First-principles data

Sr3Ga2(SeO3)6 (No. 167) / r2SCAN / mean Bader atomic volume of strontium 17.0 Å³ / mean Bader atomic volume of gallium 7.0 Å³ / mean Bader atomic volume of selenium 16.2 Å³ / mean Bader atomic volume of oxygen 14.9 Å³
Ca2MnNbO6 (P-1) / r2SCAN+U / atomic volume 11.7 A^3/atom
Rb4BiH (No. 63) / r2SCAN+rVV10 / mean Bader charge on rubidium atoms 0.69 e / mean Bader charge on bismuth atoms -1.99 e / mean Bader charge on hydrogen atoms -0.77 e
NiAs-type PtSn, point defect Si_Pt, sublattice concentration 1/16 / r2SCAN+SOC / density of states within about 0.4 eV of the Fermi energy 0.392 states/eV per atom
Pt3Rh (No. 221), under 2 GPa / r2SCAN (remark: doubtful) / mean magnitude of the group velocity on the Fermi surface 3.223 10⁵ m/s
MnCo3 (No. 123) / r2SCAN / atomic volume 11.6 A^3/atom
Au5InSi (No. 123) / r2SCAN / net magnetic moment μ 0.00 μB/atom
(1 0 0) Zr2Pd3Cu surface (No. 99), ZrPd2 termination above ZrPdCu / r2SCAN / E_vac − E_F 3.98 eV
Ba2Sr4Sb3O2 (I4/mmm) / r2SCAN+rVV10 / DOS at the Fermi level (SOC included) 0.43 per eV per atom
AgMn2InTe4 (No. 121) / r2SCAN+rVV10 / vibrational free energy at 50 K 20 meV per atom / vibrational free energy at 100 K 12 meV per atom / vibrational free energy at 200 K -18 meV per atom / vibrational free energy at 298 K -59 meV per atom / vibrational free energy at 600 K -229 meV per atom / vibrational free energy at 1000 K -515 meV per atom
BaAuGaSe3 (No. 103) / r2SCAN / density 6.47 g/cm³ / decomposition energy ΔE_d (compound minus competing phases) 12 meV per atom / cohesive energy E_c 3.81 eV per atom
AuIrSe2 (R-3m) / r2SCAN with spin–orbit coupling (remark: The undoped crystal's own electrons and holes change the coefficient by 10 μV/K or more up to 10¹⁸ per cm³ at 600 K and up to 10¹⁹ at 900 K, and the second set's often at heavier doping and lower temperature too. Those values, of which some even have their sign reversed, hang on the gap, and on giving electrons and holes the same relaxation time. r2SCAN usually makes a gap too narrow. HSE06 gives these bands a gap of 1.40 eV) / intrinsic a-axis conductivity per unit relaxation time (σ_a/τ) at T = 600 K 0.0082 ×10¹⁸ per Ω m s / intrinsic a-axis conductivity per unit relaxation time (σ_a/τ) at T = 900 K 0.17 ×10¹⁸ per Ω m s / σ_c/τ (undoped, 600 K) 0.013 ×10¹⁸ per Ω m s / σ_c/τ (undoped, 900 K) 0.28 ×10¹⁸ per Ω m s
MnRhCoSi (F-43m) / PBEsol / density of states within about 0.2 eV of the Fermi energy 0.282 states/eV per atom / mean magnitude of the group velocity on the Fermi surface 5.685 10⁵ m/s / spin polarization P close to the Fermi level 82.76 % / G_H 90.88 GPa / Young's modulus (Voigt–Reuss–Hill average) 241.7 GPa / single-crystal elastic constant C11 318.7 GPa
cubic cadmium fluoride / revPBE / v_L 4.37 km/s / S-wave velocity V_S 1.95 km/s / Debye temp. 256 K; vs experiment: longitudinal speed of sound 4.838 km/s (fluorite, 295 K, Hill average of single-crystal constants, ultrasonic pulse), transverse speed of sound 2.26 km/s (fluorite, 295 K, Hill average of single-crystal constants, ultrasonic pulse), Debye temperature 328 K
Cu2CdSiSe3S (No. 31), random alloy / HSE06 / calculated band gap 1.76 eV
Ba4PbS5 (No. 79) / r2SCAN+rVV10 shifted to the HSE06 gap / energy at which direct absorption first reaches 1 per micrometre 3.47 eV / calculated energy difference ΔE (absorption onset minus band gap) 0.44 eV / energy at which direct absorption first reaches 10 per micrometre 3.56 eV / absorption coefficient at 589 nm from direct transitions 0.00 per μm / theoretical maximum power conversion efficiency of a 0.5 μm thick solar cell from direct absorption 1.4 %